Calculated properties

Compound; Symmetry; Theory; Capacity on filling it with Li [mAh/g]
BeV2O6; P43212, tetragonal; r2SCAN+U; 125
GdFeO3-type YVO3; -; derived from the filling of voids (a learned potential's choice of filling); 138